{"compound": "Heusler TiFe2Sn", "method": "HSE06", "cell volume V [Å³]": 212.2, "number of atoms in the cell": 16}
{"compound": "CsRbPtCl6", "space_group": "F-43m", "method": "r2SCAN", "cell volume V [Å³]": 1053, "number of formula units Z": 4}
{"compound": "C4H12F4O2Te2Sn2", "space_group": "P-1", "method": "SevenNet-0+D3(BJ) (machine-learned potential)", "cell volume V [Å³]": 330.3, "number of atoms in the cell": 26, "volume per atom [Å³]": 12.71}
{"compound": "La6Pb2C", "space_group": "Fm-3m", "method": "r²SCAN+rVV10", "cell volume V (Z = 4) [Å³]": 1080}
{"compound": "Na2TeO3 (sodium tellurate(IV))", "space_group": "P321", "method": "PBEsol", "cell volume V [Å³]": 184.5, "number of formula units Z": 2, "volume per atom [Å³]": 15.37}
{"compound": "wurtzite cadmium monosulfide", "method": "PBE", "cell volume V (4 atoms) [Å³]": 104.7}
{"compound": "ThCr2Si2-type BaRu2As2", "method": "PBE", "cell volume V [Å³]": 218.1, "number of formula units Z": 2}
{"compound": "NaAg3HfS4", "space_group": "P-43m", "method": "r²SCAN+D3(BJ)", "cell volume V [Å³]": 221.8, "number of atoms in the cell": 9, "volume per atom [Å³]": 24.64}